DFT results

Mg5S4Se (space group C2/m); r²SCAN+rVV10 (remark: doubtful: it includes the strain energy of another functional's geometry); ΔHf -1.68 eV atom⁻¹
indium monosulfide (InS) (space group Pnnm), In 3d core level, reference: indium, in space group 139; r2SCAN meta-GGA; VBM-referenced binding energy (BE) 443.79 eV; core-level ΔEb -0.11 eV; ΔBE (initial-state contribution) -0.90 eV; final-state contribution to the core-level shift 0.79 eV
KEuSiS4 (space group P21); BEEF-vdW; spin moment at the Eu site 6.48 Bohr magnetons
Ga2Sn2S5 (space group Pna21); r²SCANh; calculated bandgap 2.47 eV; vs measured: Ga2Sn2S5 (orthorhombic): band gap = 2.02 eV
Cu₂InY₆ (space group Immm); r2SCAN meta-GGA; Y 4d PDOS at EF (states/eV/Y atom) 0.84; Cu 3d PDOS at EF (states/eV/Cu atom) 0.087; In 5s PDOS at EF (states/eV/In atom) 0.018; In 5p PDOS at EF (states/eV/In atom) 0.33
spinel-type Al₂HgSe₄, absolute temperature 300 K; r2SCAN meta-GGA; 50% quantile of the κL-weighted phonon frequency distribution 32 cm^-1; 90% quantile of the κL-weighted phonon frequency distribution 132 cm^-1
VAlAsO (space group P4/nmm), (110) surface, ending in half a plane of AlAs over VO; r2SCAN meta-GGA; sphere-integrated magnetisation of the outermost vanadium atoms 2.15 Bohr magnetons
Te₄V(100) slab (space group P4/mcc), 19.1 Å slab; DFT-LDA (remark: doubtful: it includes the strain energy of another functional's geometry); surface energy per unit area 0.21 J m-2
BaF₂O₇Si₂Y₂ (space group P-1), Ba-site K (K(Ba)), optimal growth conditions for forming the defect; r²SCAN with HSE06 band edges (remark: further charges may be stable); defect formation energy ΔHD,q (q = 0, EF = EV) 1.41 eV; defect formation energy ΔHD,q (q = -1, EF = EV) 2.77 eV
As₂LaPd₂ (space group P4/nmm); r2SCAN meta-GGA; Drude plasma frequency 3.89 eV; Fermi velocity vF (rms) 6.13 ×10⁵ m/s; ρλ 20.7 ×10⁻¹⁶ Ω m²; lowest plasma frequency ωp 2.71 eV; max. plasma freq. 4.36 eV; ρ0λ along the best axis 16.1 ×10⁻¹⁶ Ω m²
CoHfSi₃(101) slab (space group Cmmm), without spin polarization; r2SCAN meta-GGA; surface energy per unit area 1.88 J m-2
FeAsS (space group P21/c), N on S's site, in the growth that favours it most; r²SCAN with HSE06 band edges (remark: further charges may be stable); defect formation energy ΔHD,q (q = +2, EF = EV) 1.85 eV; defect formation energy ΔHD,q (q = +1, EF = EV) 2.35 eV; defect formation energy ΔHD,q (q = 0, EF = EV) 2.90 eV; defect formation energy ΔHD,q (q = -1, EF = EV) 3.66 eV